Calculations on LiIrIn2 in Fm-3m with DFT (LDA) yield a computed energy band gap of 0.00 eV. With DFT-PBE, we obtain for rhombohedral LiCoPdF6 in R3, No. 146 a ΔEf of -1.82 eV/atom. Calculations on H at an interstitial site in rhombohedral NaAcPo2 in R-3m, No. 166 with the study of a defect (r2SCAN+rVV10, against HSE06's band edges) yield an E_f(defect) at EF = (EV + EC)/2 for the most favorable chemical potentials of 1.45 eV. Calculations on monoclinic PdRuAs2S2 in P21, No. 4 with DFT (r2SCAN) yield a high-frequency relative permittivity of 23.66.